HfSbH in #187 was studied in r²SCAN, where its ΔE_hull equals 0.0 meV per atom, its cohesive energy equals 4.34 eV atom⁻¹, its crystal density equals 10.45 g/cm3 and its formation enthalpy with spin-orbit coupling equals -0.596 eV atom⁻¹.

Rb2PrPuO6 in Fm-3m was studied in r²SCAN (remark: 4f levels left out), where its ΔE_hull equals 0.0 meV per atom, its crystal density equals 6.39 g/cm3 and its non-4f contribution to the total magnetic moment equals 0.00 μB per formula unit.

CrO(PO₄) in #85 was studied in r2SCAN+U+rVV10, where its ΔE_hull equals 37 meV per atom and its crystal density equals 3.55 g/cm3.

Within r²SCAN, Sr₁₆Cu₈O₂₃ in #2 is found to have a ΔE_hull of 17 meV per atom, a cohesive energy of 4.97 eV atom⁻¹ and a crystal density of 5.44 g/cm3.

TlPb2BrCl4 in C2/m was studied in r2SCAN+rVV10, where its ΔE_hull equals 45 meV per atom, its cohesive energy equals 3.21 eV atom⁻¹, its crystal density equals 6.10 g/cm3 and its formation enthalpy with spin-orbit coupling equals -1.197 eV atom⁻¹.

RbPtPaSe3 in Cmcm was studied in r2SCAN+rVV10, where its ΔE_hull equals 10 meV per atom, its cohesive energy equals 5.00 eV atom⁻¹, its crystal density equals 7.79 g/cm3 and its formation enthalpy with spin-orbit coupling equals -1.344 eV atom⁻¹.

BaPt(AsO₄)₂ in #147 was studied in r²SCAN, where its ΔE_hull equals 26 meV per atom, its cohesive energy equals 4.58 eV atom⁻¹, its crystal density equals 6.02 g/cm3 and its formation enthalpy with spin-orbit coupling equals -1.575 eV atom⁻¹.

CaMnO₂Br in #12 was studied in r2SCAN+U, where its ΔE_hull equals 21 meV per atom and its crystal density equals 3.97 g/cm3.

lead fluoroberyllate in #62 was studied in r2SCAN+rVV10, where its ΔE_hull equals 58 meV per atom, its cohesive energy equals 4.79 eV atom⁻¹, its crystal density equals 5.95 g/cm3 and its formation enthalpy with spin-orbit coupling equals -2.974 eV atom⁻¹.

BiSnS2Cl in C2/m was studied in r2SCAN+rVV10, where its ΔE_hull equals 58 meV per atom, its cohesive energy equals 3.34 eV atom⁻¹, its crystal density equals 5.34 g/cm3 and its formation enthalpy with spin-orbit coupling equals -0.584 eV atom⁻¹.

Within r2SCAN+rVV10, C₁₃H₁₆O₅ in #5 is found to have a ΔE_hull of 227 meV per atom, a cohesive energy of 4.77 eV atom⁻¹ and a crystal density of 1.48 g/cm3.

C₁₉H₃₀I₂N₅Rh in #1 was studied in r2SCAN+rVV10, where its ΔE_hull equals 148 meV per atom, its cohesive energy equals 4.48 eV atom⁻¹, its crystal density equals 2.04 g/cm3 and its formation enthalpy with spin-orbit coupling equals -0.106 eV atom⁻¹.

Cs3NaTh2Te6 in C2/m was studied in r2SCAN+rVV10, where its ΔE_hull equals 15 meV per atom, its cohesive energy equals 4.02 eV atom⁻¹, its crystal density equals 5.47 g/cm3 and its formation enthalpy with spin-orbit coupling equals -1.420 eV atom⁻¹.

Within r2SCAN+rVV10, C₁₃H₁₂BF₂N₃ in #2 is found to have a ΔE_hull of 213 meV per atom, a cohesive energy of 5.15 eV atom⁻¹ and a crystal density of 1.52 g/cm3.

Within r2SCAN+rVV10, K2HgAuCl6 in C2/m is found to have a ΔE_hull of 42 meV per atom, a cohesive energy of 2.73 eV atom⁻¹, a crystal density of 4.12 g/cm3 and a formation enthalpy with spin-orbit coupling of -1.304 eV atom⁻¹.

KIn(BF4)2 in P-3 was studied in r²SCAN, where its ΔE_hull equals 30 meV per atom, its cohesive energy equals 4.85 eV atom⁻¹ and its crystal density equals 2.65 g/cm3.

NaVP₂S₆ in #43 was studied in r²SCAN, where its ΔE_hull equals 0.0 meV per atom, its cohesive energy equals 3.79 eV atom⁻¹ and its crystal density equals 2.29 g/cm3.

Within r2SCAN+U, SrCo(AsO₄)(OH) in #19 is found to have a ΔE_hull of 0.0 meV per atom and a crystal density of 4.72 g/cm3.

Within r2SCAN+rVV10, Rb₂SrCeS₄ in #10 is found to have a ΔE_hull of 8 meV per atom, a cohesive energy of 4.51 eV atom⁻¹ and a crystal density of 3.72 g/cm3.

Within r2SCAN+rVV10, C₁₀H₁₂As₂Cl₄O₂S₂ in #14 is found to have a ΔE_hull of 154 meV per atom, a cohesive energy of 4.31 eV atom⁻¹ and a crystal density of 2.09 g/cm3.

C₁₄H₆Br₂S₄ in #14 was studied in r2SCAN+rVV10, where its ΔE_hull equals 237 meV per atom, its cohesive energy equals 5.14 eV atom⁻¹ and its crystal density equals 2.20 g/cm3.

Experimentally, Na3Li3Fe2F12 (Ia-3d) has a density of 2.995 g/cm³ (garnet, powder, experimental density, not X-ray). Within r2SCAN+U, garnet-type Na₃Li₃Fe₂F₁₂ is found to have a ΔE_hull of 0.0 meV per atom and a crystal density of 3.06 g/cm3.

Within r²SCAN, CaSnIrO₆ in #163 is found to have a ΔE_hull of 42 meV per atom, a cohesive energy of 4.96 eV atom⁻¹, a crystal density of 6.21 g/cm3 and a formation enthalpy with spin-orbit coupling of -1.687 eV atom⁻¹.

Within r²SCAN, ZrSnO₄ in #88 is found to have a ΔE_hull of 82 meV per atom, a cohesive energy of 6.11 eV atom⁻¹, a crystal density of 6.62 g/cm3 and a formation enthalpy with spin-orbit coupling of -2.720 eV atom⁻¹.

Within r2SCAN+rVV10, CmTeI in #59 is found to have a ΔE_hull of 24 meV per atom, a cohesive energy of 4.22 eV atom⁻¹, a crystal density of 6.99 g/cm3, a total magnetization of 0.00 μB per formula unit and a formation enthalpy with spin-orbit coupling of -1.495 eV atom⁻¹.

Ca₄SiBr₄ in #12 was studied in r2SCAN+rVV10, where its ΔE_hull equals 0.0 meV per atom, its cohesive energy equals 3.91 eV atom⁻¹ and its crystal density equals 3.12 g/cm3.

Within r2SCAN+rVV10, MnTi₂S₆ in #164 is found to have a ΔE_hull of 1 meV per atom, a cohesive energy of 4.80 eV atom⁻¹ and a crystal density of 3.35 g/cm3.

When CeSCl (orthorhombic, α-CeSI type, Pbca) is measured, the density is 4.33 g/cm³ (X-ray density, X-ray powder diffraction). Within r2SCAN+rVV10, CeSCl in #14 is found to have a ΔE_hull of 10 meV per atom, a cohesive energy of 5.47 eV atom⁻¹ and a crystal density of 4.17 g/cm3.

Within r2SCAN+U, Na₄LiFeF₈ in #65 is found to have a ΔE_hull of 43 meV per atom and a crystal density of 2.72 g/cm3.

Within r2SCAN+U, Ni3(P2O7)2 in P1 is found to have a ΔE_hull of 125 meV per atom and a crystal density of 3.62 g/cm3.

Mn(OH)Br in P63mc was studied in r2SCAN+U+rVV10, where its ΔE_hull equals 36 meV per atom and its crystal density equals 4.30 g/cm3.

Rb3K3SnI8 in R-3m was studied in r2SCAN+rVV10, where its ΔE_hull equals 21 meV per atom, its cohesive energy equals 2.81 eV atom⁻¹, its crystal density equals 3.50 g/cm3 and its formation enthalpy with spin-orbit coupling equals -1.442 eV atom⁻¹.